DFT results

According to r2SCAN, LaMgON in No. 29 has a static εr of 21.4.
At the r²SCAN shifted to the HSE06 gap level, SrCaSi in No. 216 shows a direct absorption coefficient at 589 nm of 11 per μm and an ideal PCE at 0.5 μm absorber thickness (direct transitions only) of 29.8 %.
At the HSE06 level, a beryllium divacancy (V_Be–V_Be) in alpha-beryllium monoxide (remark: v_Be–v_Be(-3) may not be converged; v_Be–v_Be can rearrange into a lower defect) shows a M_tot (q = -3) of 1 μ_B.
At the HSE06 level, darapskite (Na3(NO3)(SO4)·H2O) shows a calculated direct band gap of 5.21 eV and a bandgap calculated with spin–orbit coupling (SOC) of 5.18 eV.
At the PBEsol level, Zn3Si in No. 65 shows a density of electronic states g(E) within roughly 0.2 eV on either side of the Fermi level of 0.275 states/eV per atom, an average electron speed at the Fermi level of 13.30 10⁵ m/s, a GH of 19.14 GPa, a VRH-averaged elastic modulus E of 53.64 GPa, an intraband plasma frequency ωp (isotropic average) of 11.18 eV and a direction-averaged ρλ of 6.202 10⁻¹⁶ Ω m².
According to r²SCAN + SOC, electrons in SrSi7P10 in P1 (remark: The undoped crystal's own electrons and holes change the coefficient by 10 μV/K or more up to 10¹⁸ per cm³ at 900 K, and the second set's often at heavier doping and lower temperature too. Those values hang on the gap, and on giving electrons and holes the same relaxation time. r2SCAN usually makes a gap too narrow. HSE06 gives these bands a gap of 1.36 eV) has a Seebeck coefficient (1e+18 cm⁻³ doping, 300 K) of -424 μV K⁻¹, a Seebeck coefficient (1e+19 cm⁻³ doping, 300 K) of -236 μV K⁻¹, a Seebeck coefficient (1e+20 cm⁻³ doping, 300 K) of -110 μV K⁻¹ and a Seebeck coefficient (1e+21 cm⁻³ doping, 300 K) of -38 μV K⁻¹.
According to r2SCAN, Th2OsSi3 in No. 69 has an occupation n_3p per Si atom of 2.7 and a DOS-weighted average of E − EF over occupied Si 3p states of -3.53 eV.
According to HSE06, MgCrF5 in No. 71 has a magnitude of the largest Cr magnetic moment within atomic spheres of 2.37 μ_B.
According to r2SCAN, rubidium barium orthophosphate (RbBaPO4) in No. 62 has an electron effective mass me* along the b direction of 0.44 m₀, an electron effective mass me* along the c direction of 0.47 m₀ and an electron effective mass along a of 0.57 m₀.
At the r2SCAN level, palladium diphosphide (PdP2) in No. 15 (absolute temperature 600 K) shows a lattice thermal conductivity κL of an individual 100 nm crystallite along the a axis of 7.5 W m⁻¹ K⁻¹, a b-axis lattice thermal conductivity of a single 100 nm grain of 11 W m⁻¹ K⁻¹ and an intragranular κ_lat along the c axis (grain size 100 nm) of 11 W m⁻¹ K⁻¹.
At the r2SCAN level, BaSr2CaZn in No. 123 shows a real dielectric function ε1(633 nm) of -5.0 and an Im(ε) at 633 nm of 6.4.
According to r2SCAN, Mn2NiN in No. 194 has an ε2 at 3 eV excluding the intraband (Drude) term of 14 and an ε2 at 5 eV excluding the intraband (Drude) term of 7.3.
According to r²SCAN+rVV10, KAgB2Br8 in No. 148 has a calculated E_gap of 3.86 eV.
According to r²SCAN+U and HSE06, Mn2FeNbO6 in No. 146 (remark: signs depend on the cell's orientation) has a piezoelectric modulus e11 of -0.10 C m⁻², a piezoelectric modulus e14 of 0.23 C m⁻², a piezoelectric modulus e15 of 1.42 C m⁻², a piezoelectric modulus e22 of 0.76 C m⁻², a piezoelectric modulus e31 of 0.97 C m⁻² and a piezoelectric modulus e33 of 2.66 C m⁻².
At the MACE-MPA-0 (machine-learned potential) level, NaAg3HfTe4 in No. 215 shows a ΔHf of -0.51 eV atom⁻¹.
At the r2SCAN level, Nb6VAl in No. 65 shows an Al NQCC (absolute value) of 3.56 MHz and a highest nuclear quadrupole resonance frequency of aluminum of 1.07 MHz.